Computed values

Within r²SCAN, zinc palladium oxide (Zn₂₃PdO₂₄) (No. 12) is found to have a unit cell volume (96 atoms) of 944.6 Å³. ordered Ba₀.₅Sr₀.₅ZrO₃ (No. 38) was studied in GGA-PBEsol, where its unit cell volume equals 288.7 Å³ and its number of atoms in the cell equals 20.